SCAN predicts that RuIr in P-3m1 has a unit cell volume of 54.30 Å³, a number of atoms in the cell of 4 and a volume per atom of 13.57 Å³.
r2SCAN meta-GGA predicts that CrN in P4₂/mmc has a unit cell volume of 43.04 Å³ and a number of formula units Z of 2.
DFT (PBE) gives Ni₇Pd₂Fe₂Mn in Pmm2 a unit cell volume of 144.7 Å³, a number of atoms in the cell of 12 and a volume per atom of 12.06 Å³.
MACE-MPA-0 (machine-learned potential) gives AlIn₂ScO₆ in R3 a unit cell volume (hexagonal axes, Z = 3) of 350.2 Å³.
PBE+D3(BJ) gives In₂CuAsS₂ in I4̄m2 a unit cell volume of 283.0 Å³ and a number of atoms in the cell of 12.
r2SCAN meta-GGA gives In₂CoFeTi₄ in P1̄ a unit cell volume of 266.1 Å³ and a number of formula units Z of 2.
PET-OMat-S (machine-learned potential) predicts that Co₃Cr in I4/mmm has a unit cell volume (8 atoms) of 86.09 Å³ and a volume per atom of 10.76 Å³.
DFT (PBEsol) predicts that PdMn₂Ti₃ in P4/mmm has a unit cell volume of 80.94 Å³ and a number of atoms in the cell of 6.
rev-vdW-DF2 predicts that Cr₂OTeCl₂ in Pmm2 has a unit cell volume of 134.1 Å³ and a number of formula units Z of 1.
r2SCAN meta-GGA gives NpBa₂Rb₂O₆ in C2/m a unit cell volume (Z = 2) of 486.9 Å³.
GFN1-xTB (tight binding) gives In₃PAs₂ in Imm2 a unit cell volume of 330.2 Å³, a number of atoms in the cell of 12 and a volume per atom of 27.51 Å³.
DFT (PBEsol) predicts that fcc Pd has a unit cell volume (4 atoms) of 58.11 Å³ and a volume per atom of 14.53 Å³.
r2SCAN meta-GGA gives AgAl3Sb2Te2 in P-4m2 a unit cell volume (8 atoms) of 241.2 Å³ and a volume per atom of 30.15 Å³.
PET-OMAD-S (machine-learned potential) gives Al₂B₂N₃As in Amm2 a unit cell volume (16 atoms) of 182.5 Å³.
r2SCAN meta-GGA gives CaPt4Ge12 in Im-3 a unit cell volume of 649.1 Å³ and a number of formula units Z of 2.
r2SCAN meta-GGA predicts that In₂Zn₂LuY₃ in P4̄m2 has a unit cell volume (8 atoms) of 193.8 Å³.